First-principles data

r2SCAN run on Ca8MgNiPtCd (Imm2), wavelength: 633, thickness: 10 finished: b* = 5, chroma C* = 6, fraction of incident solar radiation absorbed by a flat surface = 33 %, daylight transmittance at a film thickness of 10 nm = 43 %, spectral width of the hyperbolic region = 0.00 eV, reflectivity difference ΔR between polarisations at λ = 633 nm = 1 points
PBEsol run on monoclinic MoO2, wavelength: 555, thickness: 200 finished: b* = 9, chroma C* = 19, fraction of incident solar radiation absorbed by a flat surface = 56 %, daylight transmittance at a film thickness of 200 nm = 1 %, spectral width of the hyperbolic region = 0.00 eV, reflectivity difference ΔR between polarisations at λ = 555 nm = 7 points
PBEsol run on tetragonal Pt2Si, wavelength: 633, thickness: 10 finished: b* = 4, chroma C* = 4, fraction of incident solar radiation absorbed by a flat surface = 34 %, daylight transmittance at a film thickness of 10 nm = 27 %, spectral width of the hyperbolic region = 0.00 eV, reflectivity difference ΔR between polarisations at λ = 633 nm = 19 points